First-principles data

compound	symmetry	case	functional	result
Y3RuO7	C2221	at 300 K	DFT (r2SCAN)	cubic anharmonic force as a percentage of the harmonic force at classical thermal displacements 14; four-phonon scattering as a percentage of all scattering of heat-carrying phonons 19; percent of lattice heat conduction due to interband phonon tunneling 33
AlB2-type VB2	-	at 300 K	DFT (r2SCAN)	cubic anharmonic force as a percentage of the harmonic force at classical thermal displacements 13; four-phonon scattering as a percentage of all scattering of heat-carrying phonons 2; percent of lattice heat conduction due to interband phonon tunneling 0.00
NZP-type CaZr4(PO4)6	-	at 300 K	DFT (r2SCAN)	cubic anharmonic force as a percentage of the harmonic force at classical thermal displacements 13
α-Hf2O(PO4)2	C2/m	at 300 K	DFT (r2SCAN)	cubic anharmonic force as a percentage of the harmonic force at classical thermal displacements 13; four-phonon scattering as a percentage of all scattering of heat-carrying phonons 15; percent of lattice heat conduction due to interband phonon tunneling 5